DFT results

r2SCAN+rVV10 gives copper magnesium tin telluride (Cu2MgSnTe4) [I-4] (temperature: 300 K) a lattice thermal conductivity of 6.4 W/m·K, a lattice thermal conductivity κ_pure of isotopically pure material of 6.5 W/m·K, a lattice thermal conductivity κL for 100 nm grains of 2.9 W/m·K, a thermal diffusivity of the lattice of 4.7 mm²/s, a heat capacity at constant volume (Cv) of 1.35 MJ/(m³ K) and a specific-heat-weighted anharmonic phonon linewidth in percent of frequency of 1.5.
PBEsol+DMFT at 600 K with a fixed double counting gives rubidium titanium telluride (RbTiTe2) [C2/m] a magnetic-ion character at the poorer band edge in DMFT, set to 0 if gapless or if a wide band determines the gap of 0.00 %.
Experimentally, TiO2 (phase not stated) has a thermal conductivity of 8.4 W/(m K) (298 K). PET-OMAD-S (machine-learned potential) predicts that alpha-PbO2-type TiO2 has an average lattice thermal conductivity at 300 K of 6.456 W/m·K and a mean phonon thermal conductivity κph at 300 K, excluding phonon-isotope scattering of 6.479 W/m·K.
r2SCAN+rVV10 predicts that InBa2AsTe5 [Cmc2_1] has a hydrostatic pressure coefficient of the energy gap of 15.0 meV/GPa, a theoretical volume deformation potential of the band gap aV of -0.51 eV, a theoretical dE_g^dir/d ln V of 0.21 eV and a bulk modulus B of 33.9 GPa.
r2SCAN+rVV10 with HSE06 band edges predicts that Fm-3m NbN(100) on Fm-3m SrO(100) (remark: this method failed a lab check: a barrier's change between two metals on one substrate) has a barrier height ΦBn of 1.12 eV and a barrier height ΦBp of 3.66 eV.
r2SCAN meta-GGA predicts that antisite oxygen on the nitrogen sublattice adjacent to a hydrogen interstitial in sinoite (Si2N2O) (remark: O_N–H_i(+2) is lower with its parts further apart) has a binding energy of the complex (positive = bound) for O_{N}^{+1} + H_{i}^{+1} → (O_{N}-H_{i})^{+2} of -1.08 eV.
r2SCAN meta-GGA predicts that calcium magnesium germanide (CaMg2Ge) [P4/nmm] has an average interband ε₂ between 800 and 2500 nm of 16.
r2SCAN meta-GGA predicts that intermetallic NiPtCu6 [I4mm] (superlattice, 1/1 stacking) has an optical reflectivity at a wavelength of 589 nm of 65.62 %, a refractive index at 589 nm of 2.196, an optical constant k at λ = 589 nm of 3.916, a refractive index at 193 nm of 1.214 and an optical constant k at λ = 193 nm of 1.827.
r2SCAN+rVV10 predicts that ScN2H6Br3 [P-1] has a shortest N–H distance of 1.02 Å, a shortest Sc–N distance of 2.24 Å, a shortest H–Br distance of 2.52 Å and a shortest Sc–Br distance of 2.53 Å.
PET-MAD-S 1.6 (machine-learned potential) predicts that CsCa4P2As [P4/mmm] has a C44 of 2.55 GPa and a ν_VRH of 0.274.
r2SCAN meta-GGA predicts that intermetallic TaPt9In2 [P4/mmm] (remark: metallic, and in good metals electrons carry most of the heat) has a bulk-to-shear modulus ratio of 2.82, a speed of longitudinal sound waves of 4.28 km s⁻¹, a shear sound velocity of 2.10 km s⁻¹, an average sound speed v_avg of 2.36 km s⁻¹, a ΘD of 279 K and a minimum lattice thermal conductivity of 0.74 W/m·K.
r2SCAN+rVV10 gives scandium copper arsenide (ScCu2As2) [P-3m1] a mass density of 6.33 g/cm³, an E_hull (compound itself excluded from the hull) of 11 meV atom⁻¹, a cohesive energy per atom of 4.36 eV atom⁻¹ and a DOS(EF) of 0.40 per eV per atom.